Calculated properties

TiTaO4 (I41md)
functional: r²SCAN+U
number of electrons in occupied 3d states per Ti atom: 2.1
band center ε_3d − E$_{VBM}$ of occupied Ti states: -3.14 eV
number of electrons in occupied 5d states per Ta atom: 2.3
band center ε_5d − E$_{VBM}$ of occupied Ta states: -6.23 eV
number of electrons in occupied 2p states per O atom: 4.9
band center ε_2p − E$_{VBM}$ of occupied O states: -4.84 eV

Mg$_{2}$Na$_{3}$P$_{5}$O$_{16}$ (P2/c)
functional: r²SCAN
heat of formation: -2.57 eV atom⁻¹

Sc3NiC4 (Immm)
functional: r²SCAN
square root of the a-axis mean-square displacement of C at 298 K: 0.076 Å
root mean square displacement (RMSD) of C along the crystallographic b axis at 298 K: 0.060 Å
u$_{rms}$ of C along c at 298 K: 0.064 Å

BeZnCd2SeTe3 (Cm)
functional: HISS
calculated energy band gap: 2.07 eV